Computed values

CeThNi₂Ge₂ [P3̄m1, no. 164]
functional: r2SCAN
total magnetic moment per formula unit: 0.00 μB

CaMgZnAs2 [P3m1]
functional: r2SCAN
net magnetic moment: 0.00 μB per formula unit

TiNbO₄ [I4̄m2, no. 119]
functional: LDA
total magnetic moment: 0.41 μB/formula unit

HfTiRu₂ [P4/mmm, no. 123]
functional: r2SCAN
net magnetic moment per formula unit: 0.00 μB

Li₂CdGeSe₄ [I4̄2m, no. 121]
functional: HSEsol
net magnetic moment: 0.00 μB/formula unit

TiTaO₄ [C2/m, no. 12]
functional: r²SCAN+U
magnetic moment: 0.00 μB/formula unit

NaMn₂(PO₄)(P₂O₇) [C2/c, no. 15]
functional: r2SCAN
net magnetic moment per formula unit: 0.00 μB

TiSnWO₇ [R3̄m, no. 166]
functional: r²SCAN+rVV10
total magnetic moment: 0.00 μB/formula unit

Ti5CrSe6 [P-31m]
functional: LDA
remark: another spin order may be lower
net moment per formula unit: 1.21 μB

RaAl6Ge2 [I4/mmm]
functional: r2SCAN
net magnetic moment per formula unit: 0.00 μB

HfZrWAu [P4/nmm]
functional: r2SCAN
magnetic moment: 0.00 μB/formula unit

perovskite RbMnF3 [Pm-3m]
functional: r²SCAN+rVV10
magnetic moment per formula unit: 0.00 μB

Ti6N5 [C2/m]
functional: r2SCAN
total spin moment: 0.00 μB per formula unit

TaMnGaC [P-6m2]
functional: r2SCAN
remark: another spin order may be lower
net moment: 3.02 μB per formula unit

NdNiGe [Pnma, no. 62]
functional: r2SCAN
remark: 4f moments left out
total magnetic moment: 0.00 μB/formula unit

Ca₂MgMn₂As₂O₂ [R3̄m, no. 166]
functional: r2SCAN
magnetic moment per formula unit: 0.00 μB